| Crystal | Symmetry | Theory | Result |
|---|---|---|---|
| Ti₄O | #221 | LDA+U | volume of the unit cell (Z = 1) 72.93 Å³ |
| Li(NH3)I | Cmc21 | optB86b-vdW | unit cell volume (Z = 4) 384.2 Å³ |
| Cs₃RbHg₄ | #1 | GGA-PBEsol | unit cell volume 357.3 Å³; number of formula units Z 1 |
| Ti3Ni | Pm-3n | r²SCAN | cell volume (8 atoms) 119.2 Å³ |
| α-titanium | #194 | PET-OMat-S (machine-learned potential) | volume of the conventional unit cell (2 atoms) 34.65 Å³ |
| LiMnP | #129 | r2SCAN+rVV10 | conventional cell volume (Z = 2) 96.72 Å³ |
| Na₂IrO₄ | #61 | HSE06 | unit cell volume 338.0 Å³; number of formula units Z 4 |
| BaRaCaSO₆ | #216 | r²SCAN | unit cell volume 530.6 Å³; number of atoms in the cell 40 |
| cubic BaMoO₃ | - | GGA-PBEsol | cell volume (5 atoms) 64.54 Å³ |
| CuAl₃As₂Se₂ | #115 | GGA-PBEsol | volume of the unit cell 177.0 Å³; number of atoms in the cell 8 |
| Ca₃FeRuSe₈ | #160 | GGA-PBEsol | unit cell volume (hexagonal axes, Z = 3) 936.3 Å³ |
| Ba2P2O5 | P4/mmm | r²SCAN | unit cell volume 124.5 Å³; number of formula units Z 1 |
| Mg₂SnSiN₄ | #7 | r²SCAN | unit cell volume (16 atoms) 195.2 Å³ |
| RbBiSTe | R3m | r²SCAN | unit cell volume (hexagonal axes) 404.8 Å³; number of atoms in the cell 12 |
| L10 AuCu | #123 | r²SCAN | volume of the unit cell (2 atoms) 29.07 Å³ |
| Pt₅InAs | #123 | GGA-PBE | unit-cell volume (7 atoms) 117.8 Å³; volume per atom 16.83 Å³ |